Q: What does PBEsol+DMFT give for the (110) surface of CoV in Pm-3m (10.1 Å film)?
A: The linear specific heat coefficient γ is 26.42 mJ/(mol K²).

Task: estimate the PBEsol+DMFT result for LaPt2PdSi2(10-10) in P-3m1 (t_film = 10.9 Å).
Answer: linear specific heat coefficient γ 6.042 mJ/(mol K²)

Task: estimate the PBEsol+DMFT result for Co3Al in Fm-3m.
Answer: linear specific heat coefficient γ 95.68 mJ/(mol K²)

Q: What does PBEsol+DMFT give for Cr7Ir in P4/mmm?
A: The linear specific heat coefficient γ is 32.264 mJ/(mol K²).

Task: estimate the PBEsol+DMFT result for delta-Al3Ni2 ([1-100]–[0001] shear strain: +2.25%).
Answer: linear specific heat coefficient γ 3.370 mJ/(mol K²)

Q: What does PBEsol+DMFT give for VPd5(100) in Cmmm (t_film = 3.8 Å)?
A: The linear specific heat coefficient γ is 31.806 mJ/(mol K²).

Task: estimate the PBEsol+DMFT result for Mg2Ni3Si in R-3m (-3% strain applied along the [0001] axis).
Answer: linear specific heat coefficient γ 6.078 mJ/(mol K²)

Q: What does PBEsol+DMFT give for Zr4Ti2O3 in C2/m?
A: The linear specific heat coefficient γ is 7.569 mJ/(mol K²).

Task: estimate the PBEsol+DMFT result for ZrMoAl6 in P4/mmm.
Answer: linear specific heat coefficient γ 8.040 mJ/(mol K²)

Q: What does PBEsol+DMFT give for WNi2(10-10) in P6/mmm (t_film = 3.5 Å)?
A: The linear specific heat coefficient γ is 28.650 mJ/(mol K²).

Task: estimate the PBEsol+DMFT result for the (001) surface of Ti2NiP in P21/m (12.9 Å film).
Answer: linear specific heat coefficient γ 12.536 mJ/(mol K²)

Q: What does PBEsol+DMFT give for MoCoGaC in P-3m1?
A: The linear specific heat coefficient γ is 4.452 mJ/(mol K²).

Q: What does PBEsol+DMFT give for Mo2W7 in P-3m1?
A: The linear specific heat coefficient γ is 10.548 mJ/(mol K²).

Task: estimate the PBEsol+DMFT result for Ni2Cu7 in Immm.
Answer: linear specific heat coefficient γ 18.441 mJ/(mol K²)

Q: What does PBEsol+DMFT give for MoCr4Al in F-43m (+0.75% uniaxial strain along [110])?
A: The linear specific heat coefficient γ is 10.884 mJ/(mol K²).

Task: estimate the PBEsol+DMFT result for Ti2NiAl8 in P4/mmm.
Answer: linear specific heat coefficient γ 16.85 mJ/(mol K²)

Task: estimate the PBEsol+DMFT result for ScNbSi in P4/nmm.
Answer: linear specific heat coefficient γ 9.522 mJ/(mol K²)

Task: estimate the PBEsol+DMFT result for Sc2Ru4BCSi2 in Amm2.
Answer: linear specific heat coefficient γ 8.03 mJ/(mol K²)

Task: estimate the PBEsol+DMFT result for MoCu2 in I4/mmm.
Answer: linear specific heat coefficient γ 4.797 mJ/(mol K²)

Q: What does PBEsol+DMFT give for PtPd in Pmmn?
A: The linear specific heat coefficient γ is 9.562 mJ/(mol K²).

Task: estimate the PBEsol+DMFT result for Cr2W5 in C2/m (-2.4% equibiaxial strain in (010)).
Answer: linear specific heat coefficient γ 10.836 mJ/(mol K²)

Q: What does PBEsol+DMFT give for Ba3Nb2HfO9 in P-3m1?
A: The linear specific heat coefficient γ is 16.66 mJ/(mol K²).

Task: estimate the PBEsol+DMFT result for RhSn2 in I4/mcm.
Answer: linear specific heat coefficient γ 2.886 mJ/(mol K²)

Q: What does PBEsol+DMFT give for Ni2Cu4Al in R3m?
A: The linear specific heat coefficient γ is 12.082 mJ/(mol K²).

Task: estimate the PBEsol+DMFT result for Ta4WMoPt2 in Amm2.
Answer: linear specific heat coefficient γ 14.088 mJ/(mol K²)

Q: What does PBEsol+DMFT give for CaFeNiSi2(100) in I-4m2 (t_film = 5.8 Å)?
A: The linear specific heat coefficient γ is 38.330 mJ/(mol K²).

Task: estimate the PBEsol+DMFT result for MgTi2Cu3 in P4/mmm.
Answer: linear specific heat coefficient γ 32.400 mJ/(mol K²)

Task: estimate the PBEsol+DMFT result for CaNi2In2 in I4/mmm.
Answer: linear specific heat coefficient γ 9.365 mJ/(mol K²)

Task: estimate the PBEsol+DMFT result for RuPd in R-3m.
Answer: linear specific heat coefficient γ 7.462 mJ/(mol K²)

Task: estimate the PBEsol+DMFT result for NbWOs6 in P-3m1.
Answer: linear specific heat coefficient γ 15.896 mJ/(mol K²)

Task: estimate the PBEsol+DMFT result for CoAu5Sn2 in Pm.
Answer: linear specific heat coefficient γ 17.616 mJ/(mol K²)

Q: What does PBEsol+DMFT give for triiron silicide(0001) (Fe3Si) in P63/mmc (t_film = 6.1 Å)?
A: The linear specific heat coefficient γ is 59.40 mJ/(mol K²).